DFT results

r2SCAN+rVV10 run on ordered RaSe0.25S0.75 [Cmmm, No. 65] finished: volume of the unit cell = 585.8 Å³, number of atoms in the cell = 16, volume per atom = 36.61 Å³
MACE-MPA-0 (machine-learned potential) run on MgHgZnSe3 [P3m1] finished: volume of the unit cell (6 atoms) = 163.3 Å³, volume per atom = 27.22 Å³